Task: estimate the HSE06 result for the defect chalcopyrite CdGa2Se4 (100) surface (Se termination above Se and CdGa2, from the bulk band edges).
Answer: surface ionization energy 7.08 eV

Task: estimate the r²SCAN+rVV10 result for the point defect V_{O}^× in pyrophyllite dehydroxylate (Al2Si4O11) (Wyckoff 1a, (x, y, z) = (0, 0, 0), O-rich chemical potentials).
Answer: defect formation energy 5.92 eV

Task: estimate the r2SCAN result for Ti2Ru3As2 [R3m].
Answer: largest longitudinal e 0.53 C/m², largest longitudinal d 2.9 pC/N, largest shear d 6.2 pC/N, size of hydrostatic d 0.6 pC/N, largest longitudinal g 6.2 mV m/N and largest thickness coupling k2 0.2 %

Task: estimate the r²SCAN+rVV10 result for CaSc4Sb5 [Immm].
Answer: electrons per atom (filled shells, Sc 3d) 1.8, band centre from the Fermi level (filled shells, Sc 3d) -1.63 eV, electrons per atom (filled shells, Sb 5s) 1.6, band centre from the Fermi level (filled shells, Sb 5s) -8.71 eV, electrons per atom (filled shells, Sb 5p) 4.1 and band centre from the Fermi level (filled shells, Sb 5p) -1.84 eV

Task: estimate the HSE06+SOC result for valence-band holes in melilite-type Ca2MgSi2O7.
Answer: Seebeck coefficient at 900 K (doping 1e+18 per cm³) 856 μV/K, Seebeck coefficient at 900 K (doping 1e+19 per cm³) 657 μV/K, Seebeck coefficient at 900 K (doping 1e+20 per cm³) 459 μV/K and Seebeck coefficient at 900 K (doping 1e+21 per cm³) 260 μV/K

Q: What does r2SCAN give for Sc5AsSe5 [C2/m]?
A: The reflectance (450 nm) is 31 %, the reflectance (550 nm) is 24 %, the reflectance (633 nm) is 20 % and the reflectance (650 nm) is 19 %.

Q: What does r²SCAN+rVV10 give for RbKHgZnAs2 [P3m1]?
A: The mean Bader charge (Rb) is 0.76 e, the mean Bader charge (K) is 0.78 e, the mean Bader charge (Hg) is -0.14 e, the mean Bader charge (Zn) is 0.36 e and the mean Bader charge (As) is -0.88 e.

Q: What does r²SCAN+rVV10 give for Cs2MgSnBr6 [Fm-3m]?
A: The field gradient Vzz (Cs) is 0.00 ×10²¹ V/m², the field gradient Vzz (Mg) is 0.00 ×10²¹ V/m², the field gradient Vzz (Sn) is 0.00 ×10²¹ V/m², the field gradient Vzz (Br) is 20.0 ×10²¹ V/m², the field gradient's asymmetry (Br) is 0.00 and the quadrupole coupling size (Br) is 149 MHz.

Q: What does HSE06 give for POF3 [P-3m1]?
A: The theoretical least direct gap is 8.17 eV.

Task: estimate the r²SCAN+rVV10 result for NaCl-type ThGe(100)/rhombohedral CdCN2(01-12) (remark: this method failed a lab check: work of separation).
Answer: work of separation 1.23 J/m²

Q: What does r2SCAN give for La3Rh2Pt2Ge4 [Immm]?
A: The plasma frequency is 2.77 eV, the rms Fermi velocity is 3.30 ×10⁵ m/s, the resistivity times mean free path is 24.2 ×10⁻¹⁶ Ω m², the lowest plasma frequency is 2.33 eV, the highest plasma frequency is 3.45 eV and the resistivity times mean free path along best axis is 15.4 ×10⁻¹⁶ Ω m².

Task: estimate the r2SCAN result for Ir 4f core electrons in Ca4Ir6O19 [I23] (reference: iridium, in space group 225).
Answer: binding energy from the Fermi level 61.59 eV, binding energy shift 0.79 eV, initial state part of the shift 0.95 eV and screening part of the shift -0.16 eV

Q: What does PBEsol give for TaIr2Ga [P4/mmm]?
A: The energy of formation is -0.59 eV per atom.

Task: estimate the r2SCAN result for HfRh3Ge2 [P63/mmc].
Answer: field gradient Vzz (Hf) -11.1 ×10²¹ V/m², field gradient's asymmetry (Hf) 0.00, quadrupole coupling size (Hf) 907 MHz, highest NQR line (Hf) 194 MHz, field gradient Vzz (Ge) 7.21 ×10²¹ V/m² and field gradient's asymmetry (Ge) 0.00

Q: What does PBEsol give for TiTaWAl [P4mm]?
A: The volume is 16.1 Å³ per atom.

Task: estimate the r²SCAN+U and HSE06 result for MgW4O12 [P1].
Answer: strongest infrared line 623 cm-1, strongest infrared line's intensity 5517 km/mol, total infrared intensity 33628 km/mol and highest polar longitudinal frequency 969 cm-1

Q: What does r2SCAN give for Sr3Au4Zn2 [C2/m]?
A: The states at the Fermi level is 0.46 per eV per atom.

Task: estimate the r²SCAN+rVV10 result for rhombohedral Bi4Se3(0001)/monoclinic ZrS3(001).
Answer: shortest distance across 3.71 Å and interface dipole -0.60 eV

Q: What does r²SCAN with HSE06 band edges give for the point defect V_{Cd} in Cd3BeS4 [I-42m] (Wyckoff position 2a (0, 0, 0))?
A: The unpaired electrons (charge +2) is 0.00, the unpaired electrons (charge -1) is 1 and the unpaired electrons (charge -2) is 0.00.

Q: What does r2SCAN give for Ir2TiGe [I4/mmm]?
A: The field gradient Vzz (Ti) is -3.17 ×10²¹ V/m², the field gradient's asymmetry (Ti) is 0.00, the quadrupole coupling size (Ti) is 18.9 MHz, the highest NQR line (Ti) is 4.06 MHz, the field gradient Vzz (Ge) is 3.75 ×10²¹ V/m² and the field gradient's asymmetry (Ge) is 0.00.

Q: What does r2SCAN give for the point defect Hg_{In} (4-fold site) in MgLa2Zn4In3 [C222] (on 1 of 9 sublattice sites)?
A: The lattice constant a is 6.339 Å, the lattice constant b is 6.351 Å, the lattice constant c is 11.30 Å, the mean distance from the doped site to its 4 nearest neighbours is 2.710 Å and the change in volume per atom is -0.218 %.

Task: estimate the r²SCAN+D3(BJ) result for the point defect Bi_{Te} in InGaSTe [P-6m2] (on 1 of 8 sublattice sites).
Answer: lattice constant a 3.922 Å, lattice constant c 16.95 Å, mean distance from the doped site to its 3 nearest neighbours 2.892 Å and change in volume per atom -0.307 %

Q: What does r2SCAN give for CdGeN2 [I-42d]?
A: The electron density of states mass is 0.15 m_e, the effective density of conduction states at 300 K is 1.4e+18 per cm³, the distance to the next conduction band is 2.40 eV, the hole mass is 1.2 m_e, the hole density of states mass is 2.5 m_e and the effective density of valence states at 300 K is 9.7e+19 per cm³.

Task: estimate the r2SCAN result for YScSi4CN6 [P63mc].
Answer: distance to the next valence band 0.00 eV

Q: What does r2SCAN give for Sc3Ag3Au2 [P-62m]?
A: The permittivity at 633 nm (ε1) is -7.0 and the permittivity at 633 nm (ε2) is 17.

Q: What does r2SCAN give for HfNiIrGa [I-4m2]?
A: The unscreened plasma energy of free electrons is 2.25 eV, the least unscreened plasma energy over polarisations is 1.88 eV, the lowest plasmon is 17.50 eV, the sunlight absorbed by an opaque piece is 45 %, the daylight through a 10 nm film is 16 % and the width of hyperbolic range is 0.00 eV.

Task: estimate the r2SCAN result for Ca2Au7Ge2 [C2/m].
Answer: energy of formation -0.38 eV per atom

Q: What does vdW-DF-cx give for YVO4 [I41/amd]?
A: The lowest optical phonon at the zone centre (negative if imaginary) is 79.19 cm⁻¹.

Task: estimate the r²SCAN+rVV10 shifted to the HSE06 gap result for RbMgRuBr6 [P312].
Answer: theoretical onset above band gap 0.11 eV, onset of direct absorption at 10 per μm 3.41 eV, direct absorption at 589 nm 3.5 per μm and efficiency of an ideal solar cell 0.5 μm thick by direct absorption 11.4 %

Q: What does r2SCAN give for FePdCu [P21/m]?
A: The plasma frequency is 5.56 eV, the rms Fermi velocity is 5.95 ×10⁵ m/s, the resistivity times mean free path is 12.2 ×10⁻¹⁶ Ω m², the lowest plasma frequency is 5.43 eV, the highest plasma frequency is 5.81 eV and the resistivity times mean free path along best axis is 11.5 ×10⁻¹⁶ Ω m².

Task: estimate the r²SCAN+U and HSE06 result for low-temperature 2H-BaMnO3.
Answer: static permittivity 23.3

Q: What does r²SCAN+rVV10, from the optical spectrum give for InGaHf2N2Cl2 [P-3] (wavelength: 633, thickness: 10)?
A: The plasma energy of the free electrons is 3.59 eV.